Computed values

tetragonal PbTeO3, holmium incorporated on the lead sublattice | r2SCAN with HSE06 band edges | zero-phonon line for hole capture in charge state 0: 3.21 eV | reorganization energy for hole capture by the q = 0 defect: 1.36 eV | mean phonon energy E_ph for capture of a hole by the 0 charge state: 47 meV | lower bound on the HR factor for hole capture at charge 0: 29.2 | classical hole capture barrier from the configuration coordinate diagram (initial charge 0): 0.63 eV | free-to-bound emission peak (radiative hole capture, initial q = 0): 1.85 eV
Li7TaO6 (R3), tantalum-on-lithium antisite (Ta(Li)), 3a site at (0, 0, 0) | HSE | (1+/0) defect level above the top of the valence band: 4.90 eV | donor ionization energy (1+/0): 1.20 eV | acceptor ionization energy (0/1-): 5.08 eV | (0/1-) defect level below the bottom of the conduction band: 1.02 eV | (1-/2-) defect level above the top of the valence band: 5.87 eV | (1-/2-) defect level below the bottom of the conduction band: 0.23 eV
Ti4WIr (P-3m1) | r²SCAN | ω_p: 3.42 eV | root-mean-square Fermi velocity: 2.56 ×10⁵ m/s | resistivity–mean free path product (ρλ): 11.7 ×10⁻¹⁶ Ω m² | lowest plasma frequency ω_p: 3.32 eV | maximum plasma frequency: 3.62 eV | resistivity–mean free path product along the best axis: 11.2 ×10⁻¹⁶ Ω m²
La3IrGa3Sn2 (P-62m) | r²SCAN | magnitude of e²qQ/h at the Ga site: 35.4 MHz | highest nuclear quadrupole resonance frequency of gallium: 17.7 MHz | EFG V_zz (Sn): -24.5 ×10²¹ V/m² | EFG asymmetry parameter η at the Sn site: 0.00
YPd4Sn (C2/m) | r²SCAN | ω_p: 4.08 eV | root-mean-square Fermi velocity: 5.38 ×10⁵ m/s | resistivity–mean free path product (ρλ): 17.2 ×10⁻¹⁶ Ω m² | lowest plasma frequency ω_p: 3.71 eV | maximum plasma frequency: 4.36 eV | resistivity–mean free path product along the best axis: 15.0 ×10⁻¹⁶ Ω m²
Ba2TlNbO6 (I4/m) | SevenNet-0 (machine-learned potential) | Hill shear modulus: 34.05 GPa | Hill-averaged Young's modulus: 93.12 GPa | elastic stiffness coefficient c11: 178.5 GPa | elastic stiffness coefficient c12: 73.89 GPa | elastic stiffness coefficient c13: 94.64 GPa | elastic stiffness coefficient c33: 169.8 GPa
CsInThCl6 (P-31c) | r2SCAN+rVV10 | E_above_hull: 88 meV atom⁻¹ | E_coh: 4.11 eV per atom | volumetric mass density: 3.34 g/cm^3 | formation enthalpy with spin-orbit coupling: -2.147 eV per atom
Ge3O3N2 (Cmc2_1) | HSE | calculated energy gap: 3.5 eV
Nb14MoSn (P4/mmm) | r²SCAN | reflectivity (450 nm): 56 % | reflectivity (550 nm): 56 % | reflectivity (633 nm): 63 % | reflectivity (650 nm): 64 %
Sr2CaAl2As4 (C2/m) | r2SCAN+rVV10 | occupation n_3p per Al atom: 1.9 | occupation n_4s per As atom: 1.6 | occupied As 4s band centre relative to the VBM: -10.60 eV | occupation n_4p per As atom: 4.4 | occupied As 4p band centre relative to the VBM: -2.54 eV
YHfGe4 (Amm2) | r²SCAN | EFG V_zz (Y): 1.84 ×10²¹ V/m² | EFG asymmetry parameter η at the Y site: 0.91 | EFG V_zz (Hf): 4.20 ×10²¹ V/m² | EFG asymmetry parameter η at the Hf site: 0.03 | magnitude of e²qQ/h at the Hf site: 342 MHz | highest nuclear quadrupole resonance frequency of hafnium: 73.3 MHz
Fe2AlSi (P4/mmm), -2.4% (100) biaxial strain | GGA-PBEsol | lowest Γ-point phonon frequency excluding acoustic modes (imaginary reported as negative): 228.5 cm^-1
Dy3CuGeSe7 (P6_3), germanium-site vacancy (V(Ge)) | r2SCAN with HSE06 band edges (remark: further charges may be stable) | photoluminescence linewidth at 300 K for recombination of a conduction-band electron with the defect in charge state +1: 0.36 eV
Heusler TaRu2Al | GGA-PBEsol | calculated energy gap: 0.0 eV
KAuPSe3 (C2/m), +1.2% uniaxial deformation along [100] | GGA-PBEsol | strain energy E_s: 0.232 meV atom⁻¹ | σ (uniaxial, tension positive): 0.280 GPa
wurtz-stannite Li2CdGeO4 | r2SCAN+rVV10 | total magnetic moment per atom: 0.0 Bohr magnetons per atom
CoNiAs (P-62m) | PBEsol+DMFT | long-time d-shell moment in the paramagnet (maximum over sites): 0.277 Bohr magnetons | largest instantaneous d-electron local moment: 1.432 Bohr magnetons
KDyMo2O8 (Pbcn) | HSE (remark: 4f levels left out) | calculated smallest valence-to-conduction band separation at the same k-point: 5.01 eV
YAu4Zn2Al (R-3m) | r²SCAN | occupation n_4d per Y atom: 2.3 | Y 4d-band center vs. E_F (occupied states): -2.54 eV | occupation n_5d per Au atom: 9.7 | Au 5d-band center vs. E_F (occupied states): -5.23 eV | occupation n_3d per Zn atom: 10 | Zn 3d-band center vs. E_F (occupied states): -7.70 eV
NiAuAl2 (R3m) | PET-OMat-S (machine-learned potential) | Hill shear modulus: 27.48 GPa | Hill-averaged Young's modulus: 76.52 GPa | elastic stiffness coefficient c11: 132.7 GPa | elastic stiffness coefficient c12: 107.8 GPa | elastic stiffness coefficient c13: 95.35 GPa | elastic stiffness coefficient c33: 223.6 GPa
CaLaMnMoO6 (Pc) | r2SCAN+U | rms displacement u_rms of O along [100] at T = 298 K: 0.091 Å | square root of the b-axis mean-square displacement of O at 298 K: 0.089 Å | u_rms,∥c(O, 298 K): 0.094 Å
MgGa2Te4 (I-4), electrons | HSE06 + SOC | max. power factor/τ (T = 300 K): 12 ×10¹⁰ W/(m K² s) | max. power factor/τ (T = 600 K): 37 ×10¹⁰ W/(m K² s) | max. power factor/τ (T = 900 K): 62 ×10¹⁰ W/(m K² s)
Zr3Ti2Ga3 (P6_3/mcm) | r²SCAN | average on-site force constant of Zr: 139 N/m | average on-site force constant of Ti: 123 N/m | average on-site force constant of Ga: 124 N/m
TiFe4In (F-43m), +0.8% (111) biaxial strain | r²SCAN (remark: doubtful) | D(E) averaged from about 0.2 eV below to about 0.2 eV above E_F: 0.856 states/eV per atom | spin polarisation of the electronic states near the Fermi level: -37.92 % | maximum atom-resolved spin moment: 2.529 Bohr magnetons | orbital moment of the most magnetic element: 0.043 Bohr magnetons | strain energy E_s: 1.715 meV atom⁻¹ | mean in-plane stress (negative in compression): 2.142 GPa
SrNiF6 (R-3m), neodymium replacing strontium (Nd(Sr)), in the growth environment that most promotes this defect | r2SCAN with HSE06 band edges (remark: further charges may be stable) | formation energy in the +1 charge state with the Fermi level at the valence band maximum: -2.02 eV | formation energy in the 0 charge state with the Fermi level at the valence band maximum: 0.28 eV
(100) Mn2Hg5 surface (P4/mbm), 14.6 Å thin film | r2SCAN+rVV10 | vacuum work function: 4.2 eV
Nb2InB (P6_3/mmc) | r²SCAN | 300 K resistivity of 8-nm-wide square nanowires from r2SCAN, corrected for spin-orbit interaction where applicable: 47.6 μΩ-cm | Drude momentum relaxation time of electrons at 300 K in r2SCAN, with any spin-orbit coupling correction included: 25.6 fs | ρ_ph(77 K) from Ziman's resistivity formula: 2.78 μΩ-cm | plasma frequency (r2SCAN, with any SOC correction): 2.99 eV | temperature coefficient of the phonon-limited resistivity at 300 K (r2SCAN, with any spin-orbit correction): 0.392 % per K | ρ_max/ρ_min over directions (r2SCAN, SOC-corrected where applicable): 1.01
Ag2PdO2 (Immm) | r²SCAN | Pugh's ratio B/G: 5.20 | longitudinal wave velocity: 3.92 km s⁻¹ | S-wave velocity V_S: 1.53 km s⁻¹ | Debye sound velocity v_D: 1.74 km s⁻¹ | Debye temperature θ_D: 217 K | minimum lattice thermal conductivity κ_min: 0.68 W/(m·K)
HfTiZn (P4/nmm) | optB88-vdW | atomic volume: 18 A^3/atom
Ba2WAlO6 (Fm-3m) | LAK | formation energy per atom: -2.9 eV per atom
tetradymite-type Bi2Te2Se (R-3m), at 600 K | r2SCAN+rVV10 | third-order force as a percentage of the second-order force for classical thermal displacements: 27 | % of heat-carrying phonon scattering from 4ph processes: 13 | wave-like tunneling share of κ_L in percent: 15
Ag7Pb (Fm-3m) | r2SCAN+rVV10 | atomic volume: 18 A^3/atom